Crystal  Symmetry  Case  Functional  Remark  Result
GaNbF6  Fm-3m  -  G0W0+BSE  -  exciton binding energy (lowest direct state) 1.973 eV; refractive index at λ = 589 nm from the Bethe–Salpeter equation 1.472
CsZnScTe3  Cmcm  -  r2SCAN+rVV10  -  occupation n_5p per Cs atom 6.0; occupied Cs 5p band centre relative to the VBM -8.85 eV; occupation n_3d per Zn atom 10; occupied Zn 3d band centre relative to the VBM -7.15 eV; occupation n_3d per Sc atom 1.7; occupied Sc 3d band centre relative to the VBM -2.28 eV
SnC  Imm2  -  DFT (PBEsol)  -  atomic volume 16 Å3/atom
Sr2TmRuO6  P21/c  -  r2SCAN and HSE06  -  highest LO frequency of the IR-active modes 740 cm^-1
ReMoS2SeTe  P3m1  1 + 1 superlattice  DFT-LDA  -  electronic DOS in a window of about ±0.4 eV centered on the Fermi energy 0.355 states/eV per atom
RhZn3  I4/mmm  -  r2SCAN meta-GGA  -  atomic volume 13 Å3/atom
amorphous C65H22Si13 at 2.106 g/cm³  -  -  r2SCAN+rVV10  a learned potential made the glass  pressure in the simulation cell 1.1 GPa
PbGe3Si8  P3m1  -  DFT (PBEsol)  doubtful; metallic, and in good metals electrons carry most of the heat; the lattice part leaves out scattering by electrons, so may be too high  Tr(κL)/3 at 300 K 15.87 W/(m·K); κL (⊥ c, 300 K) 21.48 W/(m·K); κL along the c axis at 300 K 4.640 W/(m·K)
GaN  -  (O_N–H_i) defect complex  HSE06 hybrid DFT  -  metastable double donor level (2+/+) above Ev 2.93 eV; metastable double donor level (2+/+) below Ec 0.27 eV; metastable donor level (+/0) above Ev 1.24 eV; metastable donor level (+/0) below Ec 1.95 eV
SnGe  P21/m  (10-1) surface  r2SCAN meta-GGA  -  surface formation energy 0.8 J/m²
Ir2ZnSi  P4/mmm  (001) surface plane  r2SCAN meta-GGA  -  surface formation energy 1.7 J/m²
Ru2NiAgAl2  P4mm  at 5 GPa  DFT-LDA  -  electronic DOS in a window of about ±0.4 eV centered on the Fermi energy 0.810 states/eV per atom
MgCoP  Pnma  -  r2SCAN meta-GGA  -  elastic stiffness constant C11 257 GPa; elastic stiffness constant C12 48.8 GPa; elastic stiffness constant C13 67.7 GPa; elastic stiffness constant C22 257 GPa; elastic stiffness constant C23 104 GPa; elastic stiffness constant C33 240 GPa
MgVRu2  P4/mmm  -  r2SCAN meta-GGA  -  N_3d(EF) of V in states/(eV·V atom) 0.47; N_4d(EF) of Ru in states/(eV·Ru atom) 0.73
F-43m ZnS(110) on a R-3m La2GeI2(0001) substrate  -  -  r2SCAN+rVV10  -  W_sep 0.208 J/m²; shortest interatomic distance across the interface 3.55 angstrom; interface dipole 0.276 eV
MnRh5Ir2  I4/mmm  -  r2SCAN meta-GGA  -  NN Rh–Ir separation 2.67 angstrom; NN Mn–Rh separation 2.69 angstrom